r²SCAN gives CuNb7 [R-3m, #166] a mass per unit volume of 8.54 g/cm3, an energy relative to competing phases of 92 meV atom⁻¹, a cohesive energy per atom of 6.03 eV atom⁻¹ and a D(EF) of 1.07 per eV per atom. r²SCAN predicts that KRh2As2 [I4/mmm] has a mass per unit volume of 6.11 g/cm3, a cohesive energy per atom of 4.20 eV atom⁻¹ and a D(EF) of 0.292 per eV per atom. GGA-PBEsol predicts that RbO [P63/mmc, #194] has a mass per unit volume of 4.122 g/cm3, a mean nearest-neighbour distance of 2.198 Å, a unit-cell edge length a of 4.520 Å, a unit cell dimension c of 9.240 Å and an average nearest-neighbor distance at the 6-coordinate Rb site of 2.877 Å. When RbO (Immm) is measured, the density is 3.802 g/cm³ (X-ray density). r²SCAN gives Pd3K2As [R-3m, #166] a mass per unit volume of 6.64 g/cm3, a cohesive energy per atom of 3.15 eV atom⁻¹ and a D(EF) of 0.23 per eV per atom. r2SCAN+U gives Rh2FeNaO8 [P2/c, #13] a mass per unit volume of 5.02 g/cm3, an energy relative to competing phases of 143 meV atom⁻¹ and a D(EF) of 0.16 per eV per atom. GGA-PBE gives BaBOF3 [Cc, #9] a mass per unit volume of 4.43 g/cm3, an energy relative to competing phases of -16 meV atom⁻¹ and a cohesive energy per atom of 5.75 eV atom⁻¹. r2SCAN+rVV10 predicts that BiSrO2I [Cmcm, #63] has a mass per unit volume of 6.66 g/cm3, an energy relative to competing phases of -102 meV atom⁻¹ and a cohesive energy per atom of 4.39 eV atom⁻¹. r²SCAN predicts that Ir3Li2Na3N3 [P-62m, #189] has a mass per unit volume of 6.62 g/cm3, a cohesive energy per atom of 4.05 eV atom⁻¹ and a D(EF) of 0.19 per eV per atom. GGA-PBEsol gives Nb3Ag [Cmmm] a mass per unit volume of 9.307 g/cm3, a mean nearest-neighbour distance of 2.758 Å, a unit-cell edge length a of 3.348 Å, a cell parameter along the b axis of 4.383 Å, a unit cell dimension c of 9.401 Å and an average Nb-site bond length (first coordination sphere) of 2.966 Å. r2SCAN+rVV10 gives SnPdTe [Pca21, #29] a mass per unit volume of 8.39 g/cm3, an energy relative to competing phases of 16 meV atom⁻¹, a cohesive energy per atom of 3.92 eV atom⁻¹ and a D(EF) of 0.171 per eV per atom. r²SCAN predicts that TaThN3 [Pm-3m, #221] has a mass per unit volume of 11.42 g/cm3, an energy relative to competing phases of 227 meV atom⁻¹ and a cohesive energy per atom of 7.14 eV atom⁻¹. r2SCAN+rVV10 gives SnGaCs2Br6 [R3m, #160] a mass per unit volume of 4.38 g/cm3 and a cohesive energy per atom of 3.04 eV atom⁻¹. r2SCAN+rVV10 gives Tl5S2Br [P3m1] a mass per unit volume of 7.76 g/cm3, a cohesive energy per atom of 2.92 eV atom⁻¹ and a D(EF) of 0.024 per eV per atom. r2SCAN+rVV10 gives NbCsSe2S [Cmc21, #36] a mass per unit volume of 4.67 g/cm3 and a cohesive energy per atom of 4.42 eV atom⁻¹. r²SCAN gives Sc2OsTl [Fm-3m] a mass per unit volume of 10.52 g/cm3, a cohesive energy per atom of 4.87 eV atom⁻¹ and a D(EF) of 0.516 per eV per atom. r2SCAN+rVV10 gives ReF6 [R-3m] a mass per unit volume of 4.03 g/cm3, an energy relative to competing phases of 42 meV atom⁻¹ and a cohesive energy per atom of 4.22 eV atom⁻¹. In the lab, ReF6 (phase not stated) shows a density of 4.06 g/cm³ (single crystal).